DFT results

Crystal, Space group, Case, Theory, Calculated lowest direct band-gap energy E_dir [eV], expt.
magnesium selenide (MgSe), R3m, -, r²SCAN+rVV10, 3.321, "MgSe (zinc blende, F-43m): band gap 4.05 eV (300 K)"
ZnCd2S2Se, P3m1, P = 4.5 GPa, GW (G₀W₀@LDA), 1.212, -
Mg3BeSTe3, R3m, -, DFT-r2SCAN, 2.392, -
ZnSr2O3, Pnma, +1% (100) biaxial strain, r²SCAN+D3(BJ), 3.210, -
Bi2Ba2O5, P21/c, +1.5% strain applied along the [010] axis, r²SCAN+D4, 2.389, -
Zn3BeS4, P-43m, -, WC, 2.641, -
lithium gallium oxide (LiGaO2), I41/amd, -, DFT-PBEsol, 3.770, "LiGaO2 (orthorhombic, Pna21): band gap 5.6 eV"
InSc2N3, Immm, -, HSEsol, 2.817, -
NaGaI4, I-4, -, DFT-HSE06, 4.121, -
Ag3CuC4N4S4, P1, -, DFT-r2SCAN, 2.830, -
CO2, R-3m, at 6 GPa, HSE06+D3, 9.374, -
pyrite-type GeN2, Pa-3, +0.5% (001) biaxial strain, DFT-r2SCAN, 3.325, -
ilmenite-type calcium tin oxide, -, -1.5% (0001) biaxial strain, PBEsol+D3(BJ), 3.543, -
C10H8BrN3O2, P21/m, -, evGW@r²SCAN, 5.695, -
PbSiP2, I-42d, -, DFT-HSE06, 0.804, -
ZnBe2Te3, Cc, "(0 1 0)-oriented surface, 12.2 Å thick", DFT-HSE06, 2.906, -
InMgTlI2Br4, C2, -, DFT-r2SCAN, 2.609, -
Cd6SSe2Te3, Pm, -, HSE06@PBE, 1.176, -
ordered Zr0.5Hf0.5SeTe, P2/m, "uniaxial ε_[100] = +3%, ε_⊥ = 0", HISS, 0.490, -
YSeO3F, P21/c, "(0 0 1)-oriented surface, 7.0 Å thick", DFT-HSE06, 6.139, -
Zn2Pb2SeS3, Pm, -, DD-r²SCANH, 2.886, -
Ag2CdSiSe3Te, Cm, at 0.5 GPa, r²SCAN-L, 0.630, -
BiMgS2Br, -, "(100) surface slab, thickness: approx. 13 Å, indexing: ordered cell, substitution: In for outermost Bi", HISS, 3.042, -
BeZn4S3Te2, R3m, +2% biaxial strain in the (10-10) plane, N12-SX, 1.229, -